{"formula": "Cd2SeTe", "sg": "R3m", "xc": "r2SCAN", "unit cell volume (hexagonal axes) [Å³]": 383.7, "number of formula units Z": 3, "volume per atom [Å³]": 31.97}
{"formula": "SnSTe", "sg": "F-43m", "xc": "PBEsol", "unit cell volume [Å³]": 1341, "number of atoms in the cell": 48}
{"formula": "Nb4N4SO3", "sg": "P1", "xc": "PBEsol", "unit cell volume (12 atoms) [Å³]": 137.2}
{"formula": "TiZnAl2", "sg": "P4/mmm", "xc": "r2SCAN", "unit cell volume [Å³]": 60.16, "number of formula units Z": 1}
{"formula": "Ni3C", "sg": "R-3c", "xc": "HSE06", "unit cell volume (hexagonal axes, 24 atoms) [Å³]": 228.7, "volume per atom [Å³]": 9.528}
{"formula": "Mn2Ti3W(PO4)6", "sg": "R3", "xc": "r2SCAN+U", "unit cell volume (hexagonal axes) [Å³]": 1365, "number of formula units Z": 3}
{"formula": "HfTaSb2", "sg": "P21", "xc": "r2SCAN+SOC", "unit cell volume (8 atoms) [Å³]": 166.9}
{"formula": "RbCuBr3", "sg": "I4/mmm", "xc": "r2SCAN+U+rVV10", "unit cell volume (20 atoms) [Å³]": 560.2, "volume per atom [Å³]": 28.01}
{"formula": "Sn2PbSi", "sg": "I-42d", "xc": "HISS", "unit cell volume (16 atoms) [Å³]": 501.5}
{"formula": "Y3NbRu4", "sg": "P4/mmm", "xc": "PET-OMat-S (machine-learned potential)", "unit cell volume [Å³]": 150.0, "number of atoms in the cell": 8}
{"formula": "ordered Hg0.5Zn0.5S", "sg": "P-6m2", "xc": "MACE-MPA-0 (machine-learned potential)", "unit cell volume [Å³]": 93.89, "number of atoms in the cell": 4}
{"formula": "Nb2MoPt", "sg": "P4/mmm", "xc": "r2SCAN", "unit cell volume [Å³]": 66.84, "number of formula units Z": 1}
{"formula": "PbYO2Cl", "sg": "I4mm", "xc": "r2SCAN", "unit cell volume [Å³]": 195.8, "number of formula units Z": 2}
{"formula": "Zn2VS4", "sg": "I-4", "xc": "r2SCAN", "unit cell volume [Å³]": 294.7, "number of atoms in the cell": 14}
{"formula": "Ni2In-type BaH2", "xc": "r2SCAN", "unit cell volume [Å³]": 101.9, "number of atoms in the cell": 6, "volume per atom [Å³]": 16.99}
{"formula": "TaWNb2C4", "sg": "Pmm2", "xc": "PBEsol", "unit cell volume (Z = 1) [Å³]": 88.39}